rhombohedral tungsten(IV) sulfide, freestanding sheet, thickness of 2 layers; PBE+D3(BJ); cleavage energy 0.58 J/m²